DFT results

| Crystal | Space group | System | Theory | Result |
|---|---|---|---|---|
| dolomite (CaMg(CO<sub>3</sub>)<sub>2</sub>) | - | Co<sub>Mg</sub> center, in the growth environment that most promotes this defect | r2SCAN with HSE06 band edges | formation energy with Fermi level at valence band top (charge +2) -2.15 eV; formation energy with Fermi level at valence band top (charge +1) -1.85 eV; formation energy with Fermi level at valence band top (charge -1) 5.41 eV |
| ordered CdTe<sub>0.75</sub>Se<sub>0.25</sub> | Pmm2, orthorhombic | n-type carriers | r2SCAN + SOC | Seebeck coefficient at 300 K (doping 1e+18 per cm³) -194 μV/K; Seebeck coefficient at 300 K (doping 1e+19 per cm³) -63 μV/K |
| Ir<sub>3</sub>AuSn<sub>4</sub> | Pmn2<sub>1</sub>, orthorhombic | - | r²SCAN | density 12.87 g/cm³; energy above competing phases 0 meV/atom; cohesive energy 4.97 eV/atom; states at Fermi level 0.44 per eV per atom |
| Hf<sub>2</sub>Re<sub>4</sub>Si<sub>5</sub> | Ibam, orthorhombic | - | r²SCAN | magnetic moment 0.00 μB/atom |
| thortveitite-type Ca<sub>2</sub>As<sub>2</sub>O<sub>7</sub> | - | - | G0W0+BSE | binding energy of the lowest direct exciton 1.391 eV; energy of the lowest bright exciton 5.929 eV; refractive index at 589 nm with excitons 1.686 |
| K3LiPb3O8 | R-3m | - | r²SCAN | electrons per atom (filled shells, O 2p) 5.0; band centre from the valence band top (filled shells, O 2p) -1.46 eV |
| CrV2MoN4 | P-3m1 | P-3m1 order with 9% unlike pairs | SevenNet-l3i5 (machine-learned potential) | bulk modulus 306 GPa |
| Sc<sub>8</sub>AsSe<sub>4</sub>S<sub>3</sub> | R-3m, rhombohedral | - | r²SCAN | permittivity at 633 nm (ε1) -3.4; permittivity at 633 nm (ε2) 4.8 |
| La<sub>2</sub>Pt<sub>4</sub>Ge<sub>3</sub>Bi | P-4m2, tetragonal | - | r²SCAN | quadrupole coupling size (Bi) 336 MHz; highest NQR line (Bi) 56.0 MHz |
| Sr<sub>3</sub>Ga<sub>2</sub>P<sub>4</sub> | Pnnm, orthorhombic | - | r2SCAN+rVV10 | field gradient Vzz (Ga) -2.92 ×10²¹ V/m²; field gradient's asymmetry (Ga) 0.62; quadrupole coupling size (Ga) 12.1 MHz; highest NQR line (Ga) 6.42 MHz |
| β-SrCN2 | R-3m | (11-20) surface, ending in SrCN2 over SrCN2 | r²SCAN | filled surface states above valence top 0.39 eV; empty surface states below conduction bottom 0.21 eV; tensile surface stress averaged over directions -0.4 N/m |
| WPtNi2 | I-4m2 | - | PET-OMat-S (machine-learned potential) | lowest optical phonon at the zone centre (negative if imaginary) 129.6 cm⁻¹ |